IrF₃ (space group R3̄c, no. 167) by r²SCAN (remark: without LO-TO splitting) -> highest phonon wavenumber at q = 0 (without LO–TO splitting) 586 cm^-1